Computed values

Crystal & Space group & Theory & Hole effective mass in the ab plane [m0] & m_h* (∥ c) [m0] \\
\hline
RbClF6 & No. 148 & DFT (r2SCAN) & 19 & 9.2 \\
SrCaPo2 & No. 166 & r²SCAN+rVV10 & 0.58 & 0.55 \\